Simulation summary

Within r2SCAN, Cs2LiScSb2 (P-4m2) is found to have a ρ of 4.25 g/cc, an energy relative to competing phases of 14 meV/atom and a cohesive energy (E_coh) of 2.86 eV atom⁻¹.

face-centered cubic gold (+3% biaxial strain in the (110) plane) was studied in PBEsol, where its ρ equals 18.71 g/cc, its average nearest-neighbor distance equals 2.798 Å, its shortest Au nearest-neighbour distance equals 2.798 Å, its distance from Au to its farthest first-shell neighbor equals 2.973 Å and its out-of-plane strain ε⊥ for the (110) orientation equals -3.068 %. Experiment gives unstrained Au (Fm-3m) a density of 19.32 g/cm³ (cast).

Cs3Pb3Bi (Cm) was studied in r2SCAN, where its ρ equals 5.73 g/cc and its cohesive energy (E_coh) equals 2.23 eV atom⁻¹.

Within r2SCAN, BaSb₂O₄ (P-1, No. 2) is found to have a ρ of 5.72 g/cc, an energy relative to competing phases of 84 meV/atom and a cohesive energy (E_coh) of 4.54 eV atom⁻¹.

Within r2SCAN+rVV10, NbO₂(ClO₂) (C2, No. 5) is found to have a ρ of 3.59 g/cc, an energy relative to competing phases of 222 meV/atom and a cohesive energy (E_coh) of 4.79 eV atom⁻¹.

Cs₂CdVBr₆ (Fm-3m, No. 225) was studied in r2SCAN+U+rVV10, where its ρ equals 4.77 g/cc and its energy relative to competing phases equals 46 meV/atom.

antimony selenide bromide (F-43m, No. 216) was studied in r2SCAN+rVV10, where its ρ equals 4.98 g/cc, its energy relative to competing phases equals 43 meV/atom and its cohesive energy (E_coh) equals 2.78 eV atom⁻¹. In experiments on SbSeBr (Pnma), the density is 5.57 g/cm³ (298 K, X-ray).

TaRe3 (Fm-3m) was studied in r2SCAN, where its ρ equals 19.85 g/cc, its cohesive energy (E_coh) equals 7.70 eV atom⁻¹ and its DOS(EF) equals 0.87 per eV per atom. Experiment gives TaRe3 (I-43m) a density of 19.3 g/cm³ (approximate).